Calculated properties

Ca2PN3 in Cmce / r2SCAN+U+rVV10 / magnetic moment: 0.00 μB per formula unit
Cu2 Mn1 S1 Se3 Sn1 in Cm / vdW-DF (remark: other calculations of this phase find no net moment) / magnetic moment: 4.91 μB per formula unit
As2 Fe4 Zr1 in P4_2/mnm / PBE / magnetic moment: 6.66 μB per formula unit
Co3Ag3Sb4 in P21/m / r2SCAN+rVV10 / magnetic moment: 0.00 μB per formula unit